Simulation summary

Boltzmann equation in r2SCAN gives AlGd3Mg2O12Si2 [I4_1/acd, #142] (temperature: 300) a r2SCAN Boltzmann-equation mean phonon linewidth relative to frequency at room temperature of 1.29 % and a wave-like tunneling fraction of the lattice thermal conductivity at room temperature from the Boltzmann transport equation with r2SCAN of 11.75 %.